With DFT (PBEsol), we obtain for tetragonal Mg2ZnCdO4 (No. 82) a unit cell volume of 204.6 Å³ and a number of formula units Z of 2.
With SevenNet-0 (machine-learned potential), we obtain for tetragonal YPd4Sb2 (No. 136) a cell volume V of 272.8 Å³ and a number of atoms in the cell of 14.
Calculations on monoclinic CaTiSnO5 (No. 15) with hybrid DFT (HSE06) yield a volume of the conventional unit cell of 427.1 Å³ and a number of atoms in the cell of 32.
With DFT (r2SCAN), we obtain for orthorhombic Nb2PS (No. 25) a cell volume V (Z = 1) of 63.24 Å³.